{"formula": "Ge₃In₂O₁₈Te₃", "sg": "P-3c1, No. 165", "xc": "DFT-r2SCAN", "volume of the unit cell [Å³]": 615.2, "number of formula units Z": 2}
{"formula": "Cu₉PdRh₂", "sg": "P4/mmm, No. 123", "xc": "DFT-r2SCAN", "volume of the conventional unit cell [Å³]": 146.6, "number of formula units Z": 1}